DFT results

La6CoRuSn2 (space group I4/mmm) / DFT-r2SCAN / energy above the hull (EAH): 68 meV per atom / cohesive energy: 4.63 eV/atom / N(EF): 0.60 per eV per atom / unenhanced Sommerfeld coefficient γ: 14.1 mJ/(mol K²) / D_calc: 6.67 g/cm³ / SOC-corrected formation energy: -0.514 eV/atom